crystal & symmetry & case & method & remark & result \\
\hline
rhombohedral YGe$_{2}$Si$_{6}$O & R$\bar{3}$m & temperature: 300 & Boltzmann equation in PET-MAD, on a structure that the potential relaxed and DFT didn't & - & mean lattice thermal conductivity at 300 K by the Boltzmann equation in a learned potential 20.04 W/(m K); lattice thermal conductivity in its best direction at 300 K by the Boltzmann equation in a learned potential 26.64 W/(m K); lattice thermal conductivity in its worst direction at 300 K by the Boltzmann equation in a learned potential 6.83 W/(m K); ratio of the best direction's lattice thermal conductivity to the worst's at 300 K by the Boltzmann equation in a learned potential 3.90; mean lattice thermal conductivity with one isotope of each element at 300 K by the Boltzmann equation in a learned potential 21.90 W/(m K); mean width of the phonons, as a share of their frequency, at 300 K by the Boltzmann equation in a learned potential 0.64 % \\
rhombohedral HgSbAs & R3m & mobile electrons & r2SCAN + spin-orbit coupling & The undoped crystal's own electrons and holes change the coefficient by 10 μV/K or more up to 10²¹ per cm³ at 300 K, up to 10²¹ at 600 K and up to 10²¹ at 900 K, and the second set's often at heavier doping and lower temperature too. Those values hang on the overlap, and on giving electrons and holes the same relaxation time. r2SCAN can close a real gap. HSE06 gives these bands no gap & highest power factor over relaxation time (300 K) 9.0 ×10¹⁰ W/(m K² s); highest power factor over relaxation time (600 K) 31 ×10¹⁰ W/(m K² s); highest power factor over relaxation time (900 K) 54 ×10¹⁰ W/(m K² s) \\
orthorhombic ZrGeO$_{4}$ & Cmmm & - & r2SCAN & - & calculated smallest direct gap 1.986 eV \\
tetragonal strontium zinc gallium germanide (Sr$_{2}$Zn$_{3}$GaGe$_{4}$) & P$\bar{4}$m2 & - & r2SCAN & - & absorption of a small sphere in water (400 to 700 nm) 12 μm²/μm³; absorption of a small sphere in water (700 to 1350 nm) 5.5 μm²/μm³ \\
rhombohedral Rb$_{2}$Ti(IO$_{3}$)$_{6}$ & R$\bar{3}$ & - & HSE06 & - & calculated least direct gap 4.16 eV; calculated band gap with spin-orbit coupling 3.98 eV; calculated least direct gap with spin-orbit coupling 4.14 eV \\
CaI$_{2}$/SnSe$_{2}$ heterobilayer & - & - & r2SCAN+rVV10 with HSE06 band edges & this method failed a lab check: barrier for holes & hole barrier from the lower sheet into the upper 0.594 eV \\
tetragonal copper zinc tin sulfide (Cu$_{2}$ZnSnS$_{4}$) & I$\bar{4}$ & $\mathrm{Mg_{Cu}}$, multiplicity 2, Wyckoff letter c, fractional position 0, 0.5, 0.25 & HSE06 & further charges may be stable & transition level above valence band (+1/0) 1.29 eV; transition level below conduction band (+1/0) 0.02 eV \\
ScAg5Zn2 & Amm2 & - & r2SCAN & - & interband ε2 (3 eV) 12; interband ε2 (5 eV) 4.6 \\
BaGd2O3 & P-3m1 & - & PBEsol & not the ground state & bulk modulus 116 GPa \\
triclinic Ag$_{5}$O$_{2}$(PO$_{4}$)$_{2}$ & P$\bar{1}$ & - & r2SCAN & - & mean Bader charge (Ag) 1.02 e; mean Bader charge (P) 3.84 e; mean Bader charge (O) -1.28 e \\
tetragonal Ti$_{3}$Zn$_{2}$Ga intermetallic & P4/mmm & (001) plane strained biaxially by +1.5%, remaining dimensions unchanged & PBEsol & - & lowest optical phonon at the zone centre (negative if imaginary) 104.0 cm⁻¹ \\
4H-SiC & P63mc & Rh on C's site, site 2a at 0 0 0.19 & HSE06 & - & zero phonon line (hole capture at charge 0) 2.50 eV; relaxation energy (hole capture at charge 0) 0.96 eV; mean phonon energy (hole capture at charge 0) 49 meV; classical barrier to nonradiative capture (hole capture at charge 0) 0.61 eV; emission peak if radiative (hole capture at charge 0) 1.54 eV; emission width at 300 K (hole capture at charge 0) 0.59 eV \\